Calculations on SnSi$_{3}$O$_{8}$ (P3m1, no. 156) with rigid-ion Morse (force field) yield a volume of the conventional unit cell of 235.6 Å³ and a number of formula units Z of 1.